Calculated properties

Q: What does r2SCAN+rVV10 give for monoclinic Br4 Hg1 K1 Rb1 (P2₁/m)?
A: The energy above hull is 23 meV/atom, the cohesive energy is 2.57 eV/atom, the density is 4.34 g/cm³ and the formation energy with spin-orbit coupling is -1.368 eV/atom.